Simulation summary

Task: estimate the DFT (r2SCAN) result for Sr2Pt3SnGe4 in P-4m2, No. 115.
Answer: cell volume (10 atoms) 207.2 Å³

Task: estimate the r²SCAN+rVV10 result for GeNb2Se6 in C2/m, No. 12.
Answer: cell volume (18 atoms) 414.0 Å³

Task: estimate the r²SCAN+rVV10 result for NaPt in P6_3/mmc, No. 194.
Answer: cell volume (Z = 4) 154.0 Å³ and volume per atom 19.25 Å³

Task: estimate the PET-OMat-S+D3(BJ) (machine-learned potential) result for MgCdZn3S5 in R3m, No. 160.
Answer: cell volume (hexagonal axes) 632.3 Å³ and number of atoms in the cell 30

Q: What does r²SCAN+U give for NiPtO4 in I4_1md, No. 109?
A: The cell volume is 244.1 Å³, the number of atoms in the cell is 24 and the volume per atom is 10.17 Å³.

Task: estimate the PET-OMat-S (machine-learned potential) result for MnCr2TaO8 in Cmmm, No. 65 (remark: not the ground state).
Answer: cell volume (24 atoms) 255.7 Å³

Q: What does r²SCAN+D3(BJ) give for ZrSnS4 in C2/m, No. 12?
A: The cell volume (24 atoms) is 552.3 Å³.

Task: estimate the DFT (r2SCAN) result for LaIrGa in Pnma, No. 62.
Answer: cell volume 250.0 Å³ and number of formula units Z 4

Q: What does r²SCAN+rVV10 give for Sr2AgAuCu2Si4 in C222?
A: The cell volume is 369.2 Å³ and the number of formula units Z is 2.

Task: estimate the DFT (r2SCAN) result for A15 Ta3Au in Pm-3n.
Answer: cell volume (8 atoms) 141.7 Å³

Task: estimate the DFT-PBEsol result for Co3RuAl2 in Cm.
Answer: cell volume 140.6 Å³ and number of atoms in the cell 12

Task: estimate the rVV10 result for Ga2SnGeSe2 in Cm, No. 8.
Answer: cell volume (12 atoms) 331.8 Å³

Q: What does DFT-PBEsol give for Al6PNAs4 in Pmm2?
A: The cell volume is 238.7 Å³ and the number of formula units Z is 1.

Task: estimate the DFT (r2SCAN) result for HoFeAl5 in P4/mmm, No. 123.
Answer: cell volume 121.1 Å³ and number of atoms in the cell 7

Task: estimate the hybrid DFT (HSE06) result for Cs2CdZnF6 in Fm-3m, No. 225.
Answer: cell volume 666.2 Å³, number of formula units Z 4 and volume per atom 16.65 Å³

Task: estimate the DFT-PBEsol result for Cd2GaPN4 in Pmn2_1, No. 31.
Answer: cell volume 195.5 Å³ and number of formula units Z 2